Simulation summary

formula, symmetry, case, theory, remark, result
Cs2Rb3H5, C2/m, -, r²SCAN+rVV10, -, energy above hull 27 meV/atom; cohesive energy 1.83 eV/atom; density 3.07 g/cm³
EuYGe2O7, C2, -, r²SCAN shifted to the HSE06 gap, -, onset of direct absorption at 1 per μm 3.60 eV; computed onset above band gap 0.06 eV; onset of direct absorption at 10 per μm 8.44 eV; direct absorption at 589 nm 0.00 per μm; efficiency of an ideal solar cell 0.5 μm thick by direct absorption 0.8 %
TlBiIn₂Br₆, P2₁/c, -, r²SCAN+rVV10, -, field gradient Vzz (Tl) 5.59 ×10²¹ V/m²; field gradient's asymmetry (Tl) 0.72; field gradient Vzz (Bi) -6.82 ×10²¹ V/m²; field gradient's asymmetry (Bi) 0.05; quadrupole coupling size (Bi) 69.6 MHz; highest NQR line (Bi) 11.6 MHz
gallium arsenate, P2₁/c, -, PBEsol, without LO-TO splitting, top optical phonon 791 cm-1
Sr₃AuIn₃Ge₂, P31m, "neutral germanium-site vacancy, 27-atom cell, from the pure elements", r2SCAN, doubtful: it includes the strain energy of another functional's geometry, defect formation energy 1.08 eV
maricite-type sodium iron phosphate, -, -, r²SCAN+U, without LO-TO splitting, top optical phonon 1122 cm-1
PbHgS₂, Pmc2₁, on the lattice of CdHgS2, PBEsol, without LO-TO splitting, top optical phonon 289 cm-1
PdAu₈, -, "(110) film, about 12 Å thick ({100} on the underlying cubic axes), with Li for the outermost Au", PBEsol, -, work function 2.82 eV
Sr2BiAlO6, P21/c, Na on Sr's site, "the study of a defect (r²SCAN, against HSE06's band edges)", -, dopant's formation energy in mid-gap 1.63 eV
LaMgPd, P6̄2m, -, r2SCAN, -, mean on site force constant (La) 68 N/m; mean on site force constant (Mg) 63 N/m; mean on site force constant (Pd) 44 N/m
LaAgZnIn, F-43m, -, r2SCAN, -, mean Bader basin volume (La) 22.1 Å³; mean Bader basin volume (Ag) 23.2 Å³; mean Bader basin volume (Zn) 20.4 Å³; mean Bader basin volume (In) 24.9 Å³
CaAg₂TiS₄, I4̄2m, -, r2SCAN, -, gap slope with pressure -52.9 meV/GPa; computed gap slope with log volume 2.55 eV; computed least direct gap slope with log volume -0.05 eV; hydrostatic bulk modulus 48.3 GPa
YbNi₄Au, F4̄3m, -, r2SCAN, -, plasma frequency 3.02 eV; rms Fermi velocity 1.60 ×10⁵ m/s; resistivity times mean free path 13.3 ×10⁻¹⁶ Ω m²; spin polarisation of current 26 %
InAlP2, I-42d, -, RPBE, -, lattice constant a 5.776 Å; lattice constant c 11.494 Å
MnPd3Al, Cmcm, -, r2SCAN, -, resistivity times mean free path along worst axis 23.0 ×10⁻¹⁶ Ω m²
EuGa2Si2O8, P-3, -, r2SCAN, -, mean on site force constant (Eu) 85 N/m; mean on site force constant (Ga) 396 N/m; mean on site force constant (Si) 746 N/m; mean on site force constant (O) 320 N/m
Fe2MnPt2Ni, P4mm, -, r2SCAN, not the ground state, energy of formation -0.31 eV/atom
In₅P₃S₃, Pmm2, -, derived from G0W0@HSE06, -, widening of HSE06's gap by G0W0 0.31 eV
aluminum monoxycarbide, P4̄m2, "substitutional nitrogen on the carbon site, 1 in 8", revM06, -, computed widest gap near the Fermi level 1.929 eV; computed gap between filled and empty levels 0.000 eV
amorphous Hf₀.₈₃Ti₀.₀₉Ta₀.₀₈O₂.₀₄, -, -, r²SCAN+rVV10, a learned potential made the glass, harmonic heat capacity (100 K) 0.119 J/(g K); harmonic heat capacity (150 K) 0.178 J/(g K); harmonic heat capacity (200 K) 0.224 J/(g K); harmonic heat capacity (250 K) 0.259 J/(g K); harmonic heat capacity (300 K) 0.285 J/(g K); harmonic heat capacity (400 K) 0.318 J/(g K)
samarium/zinc sulfide (110) stack, -, -, r²SCAN with HSE06 band edges, this method failed a lab check: a barrier's change between two contacts on one III–V crystal; this method failed a lab check: a barrier's change between two nitrides or other such compounds on Si or Ge; 4f levels left out, electron barrier 0.88 eV; hole barrier 2.47 eV
RbHgCl₂F, P2₁/m, -, r²SCAN+rVV10, -, energy above hull 15 meV/atom; cohesive energy 2.73 eV/atom; density 5.05 g/cm³; formation energy with spin-orbit coupling -1.710 eV/atom
Sr₃WO₅Cl₂, Cmcm, -, r²SCAN shifted to the HSE06 gap, -, onset of direct absorption at 1 per μm 5.60 eV; computed onset above band gap 0.47 eV; onset of direct absorption at 10 per μm 5.70 eV; direct absorption at 589 nm 0.00 per μm; efficiency of an ideal solar cell 0.5 μm thick by direct absorption 0.0 %
Ba₄B₂ON₄, Cmce, substitutional beryllium on the boron site, r²SCAN with HSE06 band edges, further charges may be stable, transition level above valence band (0/-1) 1.06 eV; transition level below conduction band (0/-1) 2.95 eV
Nb₂Ni₅Te₆, P1̄, -, r2SCAN, -, resistivity times mean free path along worst axis 310 ×10⁻¹⁶ Ω m²
Ca₂PN₃, Cmce, at 300 K, r2SCAN, -, median free path (heat carriers) 31 nm; median speed (heat carriers) 4.4 km/s; median lifetime (heat carriers) 6.5 ps
Na2Rh3O6, C2/m, -, r2SCAN, -, field gradient Vzz (Na) -0.48 ×10²¹ V/m²; field gradient's asymmetry (Na) 0.14; quadrupole coupling size (Na) 1.21 MHz; highest NQR line (Na) 0.607 MHz
2H-molybdenum diselenide, P6₃/mmc, hydrogen interstitial, HSE06, -, zero phonon line (hole capture at charge 0) 0.96 eV; relaxation energy (hole capture at charge 0) 0.38 eV; mean phonon energy (hole capture at charge 0) 44 meV; lower bound on the Huang Rhys factor (hole capture at charge 0) 8.6; classical barrier to nonradiative capture (hole capture at charge 0) 0.22 eV; emission peak if radiative (hole capture at charge 0) 0.57 eV
YScCTe, P6₃mc, -, r2SCAN, -, absorption of a small sphere in water (400 to 700 nm) 13 μm²/μm³; absorption of a small sphere in water (700 to 1350 nm) 3.8 μm²/μm³
Zr5Ru4In, P4/mmm, -, r2SCAN, -, colour CIELAB (L*) 78; colour CIELAB (a*) 2; colour CIELAB (b*) 3; colour CIELAB (C*) 4
C40 NbSi2, P6222, at 600 K, r2SCAN, -, median free path (heat carriers) 30 nm; median speed (heat carriers) 4.5 km/s; median lifetime (heat carriers) 6.5 ps
Ba₆ZrO₈, Fm3̄m, "(1 0 0) slab, terminated by Ba₂ZrO₄ over O, from the bulk band edges", r2SCAN, -, surface ionization energy 4.02 eV